formula & symmetry & functional & calculated energy band gap [eV] \\
\hline
CsBr₃ & R3̄m & DFT-r2SCAN & 2.32 \\
BaSrBiSbO₆ & F4̄3m & DFT-HSE06 & 2.75 \\